Crystal; Symmetry; lab value; Method; Remark; Result
NiGe2; Fm-3m; -; PBEsol+DMFT; -; electronic heat capacity coefficient 2.817 mJ/(mol K²)
Sc2Hf2Rh3; R-3m; -; r²SCAN; -; "formation energy relative to the convex hull 25 meV per atom; energy of cohesion 6.16 eV per atom; total DOS at the Fermi energy 0.38 per eV per atom; unenhanced Sommerfeld coefficient γ 6.23 mJ/(mol K²); volumetric mass density 9.46 g/cc; formation energy with SOC -0.866 eV per atom"
Ba2Au4InSn3; P-4m2; -; r²SCAN; -; "formation energy relative to the convex hull 0.0 meV per atom; energy of cohesion 3.65 eV per atom; total DOS at the Fermi energy 0.43 per eV per atom; unenhanced Sommerfeld coefficient γ 10.1 mJ/(mol K²); volumetric mass density 9.69 g/cc; formation energy with SOC -0.663 eV per atom"
Li4RhH4; I4/m; density = 2.707 g/cm³ (tetragonal, single crystal, single-crystal X-ray diffraction); r²SCAN; -; "formation energy relative to the convex hull 0.0 meV per atom; energy of cohesion 2.80 eV per atom; total DOS at the Fermi energy 0.13 per eV per atom; unenhanced Sommerfeld coefficient γ 2.61 mJ/(mol K²); volumetric mass density 2.81 g/cc"
Nb2Ag; I4/mmm; -; PBEsol+DMFT; -; electronic heat capacity coefficient 5.364 mJ/(mol K²)
Ti4GeC3; P63/mmc; -; r²SCAN; -; "phonon contribution to the entropy (T = 50 K) 4.8 J/(mol K); phonon contribution to the entropy (T = 100 K) 24.8 J/(mol K); phonon contribution to the entropy (T = 200 K) 80.0 J/(mol K); phonon contribution to the entropy (T = 298 K) 131.2 J/(mol K); phonon contribution to the entropy (T = 600 K) 248.8 J/(mol K); phonon contribution to the entropy (T = 1000 K) 344.8 J/(mol K)"
Au8In2Sb; P-1; -; r²SCAN; -; "formation energy relative to the convex hull 52 meV per atom; energy of cohesion 3.22 eV per atom; total DOS at the Fermi energy 0.30 per eV per atom; unenhanced Sommerfeld coefficient γ 7.7 mJ/(mol K²); volumetric mass density 14.17 g/cc; formation energy with SOC -0.054 eV per atom"
GaPSe3S; P1; -; r2SCAN+rVV10; -; "phonon contribution to the entropy (T = 50 K) 28.2 J/(mol K); phonon contribution to the entropy (T = 100 K) 73.8 J/(mol K); phonon contribution to the entropy (T = 200 K) 146.4 J/(mol K); phonon contribution to the entropy (T = 298 K) 197.4 J/(mol K); phonon contribution to the entropy (T = 600 K) 295.8 J/(mol K); phonon contribution to the entropy (T = 1000 K) 370.8 J/(mol K)"
CaFeNiP2; I-4m2; -; r²SCAN; -; "formation energy relative to the convex hull 3 meV per atom; energy of cohesion 4.47 eV per atom; total DOS at the Fermi energy 0.36 per eV per atom; unenhanced Sommerfeld coefficient γ 4.20 mJ/(mol K²); volumetric mass density 4.85 g/cc"
La2Rh2Pd; Immm; -; r²SCAN; -; "formation energy relative to the convex hull 39 meV per atom; energy of cohesion 5.33 eV per atom; total DOS at the Fermi energy 0.34 per eV per atom; unenhanced Sommerfeld coefficient γ 4.05 mJ/(mol K²); volumetric mass density 9.07 g/cc"
Ti5Pd6Cu; Immm; -; r²SCAN; -; "formation energy relative to the convex hull 45 meV per atom; energy of cohesion 4.84 eV per atom; total DOS at the Fermi energy 0.74 per eV per atom; unenhanced Sommerfeld coefficient γ 20.9 mJ/(mol K²); volumetric mass density 8.68 g/cc"
CuRhF6; R-3; -; r²SCAN; -; "molar heat capacity at constant volume at 50 K 22.4 J/(mol K); molar heat capacity at constant volume at 100 K 69.6 J/(mol K); molar heat capacity at constant volume at 200 K 133.6 J/(mol K); molar heat capacity at constant volume at 298 K 162.4 J/(mol K); molar heat capacity at constant volume at 600 K 188.8 J/(mol K); molar heat capacity at constant volume at 1000 K 195.2 J/(mol K)"
Y8IrCu2; C2/m; -; r²SCAN; -; "formation energy relative to the convex hull 35 meV per atom; energy of cohesion 4.62 eV per atom; total DOS at the Fermi energy 0.66 per eV per atom; unenhanced Sommerfeld coefficient γ 17.1 mJ/(mol K²); volumetric mass density 6.02 g/cc; formation energy with SOC -0.269 eV per atom"
Au4InP10; R3m; -; r²SCAN; -; "formation energy relative to the convex hull 18 meV per atom; energy of cohesion 3.47 eV per atom; total DOS at the Fermi energy 0.32 per eV per atom; unenhanced Sommerfeld coefficient γ 11.2 mJ/(mol K²); volumetric mass density 6.92 g/cc; formation energy with SOC -0.157 eV per atom"
Ti3FePd12; P4/mmm; -; r²SCAN; -; "formation energy relative to the convex hull 0.0 meV per atom; energy of cohesion 4.79 eV per atom; total DOS at the Fermi energy 0.13 per eV per atom; unenhanced Sommerfeld coefficient γ 4.8 mJ/(mol K²); volumetric mass density 10.44 g/cc"
WSiO5; P4/n; -; a learned potential, harmonic, at constant volume, without any electrons' part, on a structure that the potential relaxed and DFT didn't; -; harmonic vibrational heat capacity at T = 298 K using a machine-learning force field (MLFF) 114.1 J/(mol K)
Mn2VO6; P42/mnm; -; r2SCAN+U; -; "molar heat capacity at constant volume at 50 K 7.2 J/(mol K); molar heat capacity at constant volume at 100 K 42.3 J/(mol K); molar heat capacity at constant volume at 200 K 115.2 J/(mol K); molar heat capacity at constant volume at 298 K 159.3 J/(mol K); molar heat capacity at constant volume at 600 K 204.3 J/(mol K); molar heat capacity at constant volume at 1000 K 216.9 J/(mol K)"
TiNi3Al2; P4/mmm; -; r²SCAN; -; "formation energy relative to the convex hull 71 meV per atom; energy of cohesion 4.88 eV per atom; total DOS at the Fermi energy 0.62 per eV per atom; unenhanced Sommerfeld coefficient γ 8.82 mJ/(mol K²); volumetric mass density 6.27 g/cc"
Mg4ZnGa; R-3m; -; r²SCAN; -; "formation energy relative to the convex hull 99 meV per atom; energy of cohesion 1.88 eV per atom; total DOS at the Fermi energy 0.43 per eV per atom; unenhanced Sommerfeld coefficient γ 6.12 mJ/(mol K²); volumetric mass density 2.90 g/cc"
La8RuRh2Pd; P2/m; -; r²SCAN; -; "formation energy relative to the convex hull 53 meV per atom; energy of cohesion 4.88 eV per atom; total DOS at the Fermi energy 0.91 per eV per atom; unenhanced Sommerfeld coefficient γ 25.9 mJ/(mol K²); volumetric mass density 6.34 g/cc"
CaYAuSe3; P2_1/m; -; r²SCAN; -; "formation energy relative to the convex hull 67 meV per atom; energy of cohesion 4.51 eV per atom; total DOS at the Fermi energy 0.009 per eV per atom; unenhanced Sommerfeld coefficient γ 0.12 mJ/(mol K²); volumetric mass density 6.32 g/cc; formation energy with SOC -1.643 eV per atom"
amorphous Si oxynitride with 40% N; -; -; r2SCAN+rVV10; a learned potential made the glass; "phonon entropy S_ph (T = 300 K) 1.41 k_B per atom; phonon zero-point energy 108 meV per atom"
MnTa2O6; P4_2/mnm; -; r2SCAN+U; -; "molar heat capacity at constant volume at 50 K 27.9 J/(mol K); molar heat capacity at constant volume at 100 K 72.0 J/(mol K); molar heat capacity at constant volume at 200 K 137.7 J/(mol K); molar heat capacity at constant volume at 298 K 171.9 J/(mol K); molar heat capacity at constant volume at 600 K 207.9 J/(mol K); molar heat capacity at constant volume at 1000 K 217.8 J/(mol K)"
Cu2As2Se5; C2/m; -; r2SCAN+rVV10; -; "formation energy relative to the convex hull 72 meV per atom; energy of cohesion 3.19 eV per atom; total DOS at the Fermi energy 0.34 per eV per atom; unenhanced Sommerfeld coefficient γ 7.29 mJ/(mol K²); volumetric mass density 5.38 g/cc"